r2SCAN predicts that the Co-Ni compound Co<sub>3</sub>Ni (No. 59) has an average Bader volume of Co of 10.5 Å³ and an average Bader volume of Ni of 10.8 Å³.